According to r2SCAN meta-GGA, GeHf3Si2Zr3 (space group P-62m) ((11-20) plane strained biaxially by +1.5%) has a density of states within about 0.2 eV of the Fermi level of 0.525 states/eV per atom, an energy relative to the unstrained cell of 6.740 meV/atom and a mean in-plane stress, positive in tension of 3.469 GPa.
At the r2SCAN+rVV10 level, InTeSe3 (space group P21/m) shows a permittivity at 633 nm (ε1) of 13 and a permittivity at 633 nm (ε2) of 20.